First-principles data

Calculations on rhombohedral SrZr4(AsO4)6 (No. 148) with r2SCAN meta-GGA yield a mean Bader basin volume (Sr) of 19.5 Å³, a mean Bader basin volume (Zr) of 10.1 Å³, a mean Bader basin volume (As) of 7.7 Å³ and a mean Bader basin volume (O) of 17.4 Å³. With r2SCAN meta-GGA, we obtain for Nb2Co3Ni3 (Pmmm) a mean Bader basin volume (Nb) of 12.1 Å³, a mean Bader basin volume (Co) of 11.8 Å³ and a mean Bader basin volume (Ni) of 11.8 Å³. With r2SCAN meta-GGA, we obtain for MgCu4Ga (F-43m) a mean Bader basin volume (Mg) of 5.7 Å³, a mean Bader basin volume (Cu) of 14.3 Å³ and a mean Bader basin volume (Ga) of 17.6 Å³. Calculations on Ga4Al3 (P63/m) with r2SCAN meta-GGA yield a mean Bader basin volume (Ga) of 21.1 Å³ and a mean Bader basin volume (Al) of 15.4 Å³. Calculations on tetragonal VNi12Ga3 (No. 123) with r2SCAN meta-GGA yield a mean Bader basin volume (V) of 9.0 Å³, a mean Bader basin volume (Ni) of 11.2 Å³ and a mean Bader basin volume (Ga) of 11.0 Å³. With r2SCAN meta-GGA, we obtain for orthorhombic YCo2Al (No. 51) a mean Bader basin volume (Y) of 15.9 Å³, a mean Bader basin volume (Co) of 15.7 Å³ and a mean Bader basin volume (Al) of 19.7 Å³. With r²SCAN+U, we obtain for orthorhombic NaMn2CrF8 (No. 65) a mean Bader basin volume (Na) of 7.9 Å³, a mean Bader basin volume (Mn) of 10.2 Å³, a mean Bader basin volume (Cr) of 7.6 Å³ and a mean Bader basin volume (F) of 14.6 Å³. Calculations on triclinic Mg4In5Bi2 (No. 2) with r2SCAN meta-GGA yield a mean Bader basin volume (Mg) of 8.6 Å³, a mean Bader basin volume (In) of 33.3 Å³ and a mean Bader basin volume (Bi) of 42.3 Å³. Calculations on orthorhombic NdBC (No. 19) with r2SCAN meta-GGA yield a mean Bader basin volume (Nd) of 19.1 Å³, a mean Bader basin volume (B) of 7.8 Å³ and a mean Bader basin volume (C) of 17.1 Å³. Calculations on rhombohedral Y8Sn3Te4S (No. 166) with r²SCAN+rVV10 yield a mean Bader basin volume (Y) of 17.1 Å³, a mean Bader basin volume (Sn) of 41.2 Å³, a mean Bader basin volume (Te) of 41.4 Å³ and a mean Bader basin volume (S) of 31.6 Å³. With r²SCAN+U, we obtain for monoclinic SrGe2VO7 (No. 5) a mean Bader basin volume (Sr) of 15.9 Å³, a mean Bader basin volume (Ge) of 7.8 Å³, a mean Bader basin volume (V) of 7.2 Å³ and a mean Bader basin volume (O) of 14.2 Å³. Calculations on orthorhombic LaTeBr (No. 62) with r²SCAN+rVV10 yield a mean Bader basin volume (La) of 22.1 Å³, a mean Bader basin volume (Te) of 40.2 Å³ and a mean Bader basin volume (Br) of 28.5 Å³.